Si (110) with a rhombohedral MoS<sub>2</sub> (0001) overlayer, fit 3 by r2SCAN+rVV10 → work per unit area to separate the interface into two free surfaces 0.212 J/m², minimum atom–atom distance between film and substrate 2.48 angstrom, interface dipole barrier 0.0450 eV
Pnma MoO3(100) on F-43m AlAs(110) by r2SCAN+rVV10 → work per unit area to separate the interface into two free surfaces 0.79 J/m², minimum atom–atom distance between film and substrate 1.79 angstrom, interface dipole barrier 0.98 eV
cubic GaN (110) with a PbSe (110) overlayer by r2SCAN+rVV10 → work per unit area to separate the interface into two free surfaces 1.23 J/m², minimum atom–atom distance between film and substrate 2.43 angstrom, interface dipole barrier -0.39 eV
Nd<sub>2</sub>O<sub>3</sub> (01-11) with a FeCo (110) overlayer by r2SCAN+rVV10 (remark: this method failed a lab check: work of separation) → work per unit area to separate the interface into two free surfaces 1.48 J/m²
Pd (110) with a Mo (110) overlayer by r2SCAN+rVV10 → work per unit area to separate the interface into two free surfaces 4.80 J/m², minimum atom–atom distance between film and substrate 2.53 angstrom, contact potential difference Φ(Mo) − Φ(Pd) -0.230 eV
Ag(111) on MgAl2O4(001) (spinel structure) by r2SCAN+rVV10 (remark: this method failed a lab check: a work of adhesion's change between two substrates) → reversible work per unit area to separate the interface into two free surfaces 0.63 J/m², work of adhesion W<sub>ad</sub> (at most 2γ_metal) 0.63 J/m², contact angle θ 120 degrees
Fd-3m CoAl2O4(100) on I41/a BaWO4(001) by r2SCAN+rVV10 → work per unit area to separate the interface into two free surfaces 1.98 J/m², minimum atom–atom distance between film and substrate 1.86 angstrom, interface dipole barrier 1.98 eV
Gd<sub>2</sub>BiO<sub>2</sub> (101) with a Li (100) overlayer, fit 4 by r2SCAN+rVV10 → work per unit area to separate the interface into two free surfaces 1.60 J/m², minimum atom–atom distance between film and substrate 1.81 angstrom, contact potential difference Φ(Li) − Φ(Gd<sub>2</sub>BiO<sub>2</sub>) -0.658 eV
CuInS<sub>2</sub> (110) with a ZrTe (10-10) overlayer by r2SCAN+rVV10 (remark: this method failed a lab check: work of separation) → work per unit area to separate the interface into two free surfaces 0.36 J/m²
MoSe<sub>2</sub> (0001) with a TiSe<sub>2</sub> (0001) overlayer by r2SCAN+rVV10 (remark: this method failed a lab check: work of separation) → work per unit area to separate the interface into two free surfaces 0.314 J/m²
YF<sub>3</sub> (010) with a monoclinic MoTe<sub>2</sub> (001) overlayer by r2SCAN+rVV10 (remark: this method failed a lab check: work of separation) → work per unit area to separate the interface into two free surfaces 0.27 J/m²
MnO<sub>2</sub> (100) with an Au (100) overlayer by r2SCAN+rVV10 (remark: this method failed a lab check: work of separation) → work per unit area to separate the interface into two free surfaces 1.24 J/m²
Cu<sub>2</sub>SnTe<sub>3</sub> (101) with an YGa<sub>2</sub> (0001) overlayer by r2SCAN+rVV10 → work per unit area to separate the interface into two free surfaces 2.41 J/m², minimum atom–atom distance between film and substrate 2.54 angstrom, contact potential difference Φ(YGa<sub>2</sub>) − Φ(Cu<sub>2</sub>SnTe<sub>3</sub>) -1.11 eV
YPtSb (110) with a Cd (0001) overlayer by r2SCAN+rVV10 (remark: this method failed a lab check: work of separation) → work per unit area to separate the interface into two free surfaces 1.24 J/m²
TiSi<sub>2</sub> (111) [Fddd] with an ErMg (100) overlayer by r2SCAN+rVV10 → work per unit area to separate the interface into two free surfaces 3.20 J/m², minimum atom–atom distance between film and substrate 2.71 angstrom, contact potential difference Φ(ErMg) − Φ(TiSi<sub>2</sub>) -1.48 eV
ZrS (001) with a LuPd (100) overlayer by r2SCAN+rVV10 → work per unit area to separate the interface into two free surfaces 1.66 J/m², minimum atom–atom distance between film and substrate 2.59 angstrom, contact potential difference Φ(LuPd) − Φ(ZrS) 0.32 eV